## Ag2CdSiSe3Te (Cm), (100) biaxial strain, ε = +1.5%
SOGGA results
strain energy: 2.339 meV atom⁻¹
mean in-plane normal stress in the tension-positive convention: 1.044 GPa

## Li3Ti3Ir3SnSi2 (Imm2), (100) biaxial strain, ε = +1.5%
DFT-PBEsol results
strain energy: 6.498 meV atom⁻¹
mean in-plane normal stress in the tension-positive convention: 4.896 GPa

## ordered Ga0.75Al0.25P0.25As0.75 (P3m1), (10-10) biaxial strain, ε = +2%
GFN1-xTB (tight binding) results
strain energy: 6.467 meV atom⁻¹
mean in-plane normal stress in the tension-positive convention: 2.250 GPa

## Ba2SnTiO6 (Fm-3m), -3% uniaxial strain along [110]
DFT-r2SCAN results
strain energy: 11.13 meV atom⁻¹
σ_uniaxial (tensile > 0): -8.673 GPa

## tetragonal SiS2, (001) biaxial strain, ε = +1.6%
PET-OMat-S (machine-learned potential) results
strain energy: 0.793 meV atom⁻¹
mean in-plane normal stress in the tension-positive convention: 0.351 GPa

## ZnHfN2 (P3m1), uniaxially strained by +4.5% along [0001]
PET-MAD-S 1.6 (machine-learned potential) results
strain energy: 25.70 meV atom⁻¹
σ_uniaxial (tensile > 0): 15.33 GPa

## TiRuBr6 (P-31m), (0001) biaxial strain, ε = -0.5%
r²SCAN+rVV10 results
strain energy: 0.264 meV atom⁻¹
mean in-plane normal stress in the tension-positive convention: -0.174 GPa

## PbCdBr2I2 (C2/m), +3.38% shear strain between [010] and [001]
r²SCAN+D3(BJ) results
strain energy: 1.529 meV atom⁻¹
τ_shear: 0.401 GPa

## ZnSiAs2 (R3m), +2% biaxial strain parallel to (11-20), zero out-of-plane strain
HSE12 results
strain energy: 8.440 meV atom⁻¹
mean in-plane normal stress in the tension-positive convention: 2.938 GPa

## MgCN2 (R-3m), uniaxially strained by +1% along [0001]
PET-MAD-S 1.6 (machine-learned potential) results
strain energy: 1.073 meV atom⁻¹
σ_uniaxial (tensile > 0): 3.263 GPa

## ordered Mg0.5Cd0.5SiP2 (I-4), (001) biaxial strain, ε = +1.2%
DFT-PBEsol results
strain energy: 1.610 meV atom⁻¹
mean in-plane normal stress in the tension-positive convention: 1.020 GPa

## ordered Ga0.5Al0.5As0.5Sb0.5 (R3m), sheared by +1.5% between the [11-20] and [0001] axes
PET-OMat-S (machine-learned potential) results
strain energy: 0.557 meV atom⁻¹
τ_shear: 0.435 GPa

## MnGaGe (P4/nmm), (001) biaxial strain, ε = +3.6%
CHGNet 0.3.0 (machine-learned potential) results
remark: doubtful: it relaxed to a cell whose proportions differ from the given one's by over 8%
strain energy: 12.38 meV atom⁻¹
mean in-plane normal stress in the tension-positive convention: 3.747 GPa

## rock-salt SnTe (Fm-3m), uniaxially strained by +1% along [111]
DFT-PBEsol results
strain energy: 0.357 meV atom⁻¹
σ_uniaxial (tensile > 0): 0.431 GPa

## ordered Hg0.25Zn0.75S0.25Te0.75 (R3m), (0001) biaxial strain, ε = +1.5%
Stillinger-Weber (force field) results
strain energy: 3.663 meV atom⁻¹
mean in-plane normal stress in the tension-positive convention: 1.376 GPa

## chalcopyrite CuGaSe2, (110) biaxial strain, ε = +1.5%
PET-OMat-S+D3(BJ) (machine-learned potential) results
strain energy: 3.752 meV atom⁻¹
mean in-plane normal stress in the tension-positive convention: 1.820 GPa